Cu7Ga5 (P-1)
functional: r2SCAN
total magnetic moment: 0.00 μB per formula unit

NiAs-type chromium arsenide (P63/mmc)
functional: LDA
remark: other calculations of this phase find no net moment
total magnetic moment per formula unit: 2.25 μB

Heusler Co2MnGa (Fm-3m)
functional: PBEsol
total spin moment per formula unit: 4.07 μB

SrBe4O5 (C2)
functional: HSEsol
magnetic moment: 0.00 μB per formula unit

Cs3Mg2HgBi3 (Pmmn)
functional: r2SCAN+rVV10
total magnetic moment: 0.00 μB/formula unit

Hg2CdTe2Se (Imm2)
functional: r2SCAN+rVV10
magnetic moment: 0.00 μB per formula unit

Ta3C2 (P-3m1)
functional: r2SCAN
total spin moment: 0.00 μB/formula unit

Ba4W3O12 (R-3m)
functional: r2SCAN
net moment per formula unit: 0.00 μB

Sr2MgH2O2 (I4/mmm)
functional: HSE06
magnetic moment per formula unit: 0.00 μB

LaOsH6 (R-3m)
functional: HISS
total magnetic moment: 1.00 μB per formula unit

PbFCl-type lanthanum fluorosulfide
functional: r2SCAN+rVV10
magnetic moment: 0.00 μB/formula unit

CaHF (calcium hydride fluoride) (Pnma)
functional: r2SCAN+rVV10
total magnetic moment: 0.00 μB/formula unit

Sr3Ru8O18 (C2/m)
functional: r2SCAN
net magnetic moment: 8.00 μB/formula unit

CoMo (Pm-3m)
functional: optB88-vdW
remark: another spin order may be lower
magnetic moment: 1.95 μB per formula unit

LaVON (P4/nmm)
functional: r2SCAN
total magnetic moment: 0.00 μB per formula unit

LaAuAl (Pnma)
functional: PBEsol
net magnetic moment: 0.00 μB/formula unit

EuCu2Al3 (P6/mmm)
functional: HSE06
remark: other calculations of this phase find no net moment
magnetic moment: 7.09 μB/formula unit

Mn2Fe3Co2 (C2/m)
functional: r2SCAN
remark: another spin order may be lower
total spin moment per formula unit: 18.95 μB

Li3Fe5O8 (P21/m)
functional: r2SCAN+U
remark: the magnetic order is undecided
net moment: 15.00 μB/formula unit

ErMn2AlAs (I4mm)
functional: PBEsol
remark: another spin order may be lower
magnetic moment: 6.55 μB/formula unit

MgZnMnO4 (Imma)
functional: r2SCAN+U
total magnetic moment: 0.00 μB/formula unit

fluorite-type chromium dihydride
functional: PBEsol
remark: not the ground state
magnetic moment: 0.85 μB per formula unit

MgInSiN3 (P21)
functional: r2SCAN
total magnetic moment: 0.00 μB per formula unit

TaBO4 (tantalum borate) (I41/a)
functional: r2SCAN
total magnetic moment: 0.00 μB per formula unit